Crystal  Symmetry  Theory  Unit cell volume [Å³]  Number of atoms in the cell
ScHfZr4Ge4  P4/m  DFT-r2SCAN  194.2  10